compound, theory, mass per unit volume [g cm⁻³], signed distance to the hull of all other phases (positive above) [meV/atom]
tetragonal LiErO2, DFT (r2SCAN), 6.98, 16